First-principles data

Task: estimate the DFT-PBEsol result for Sc14Sn4B18N3 (P-3m1).
Answer: net moment 0.00 μB per formula unit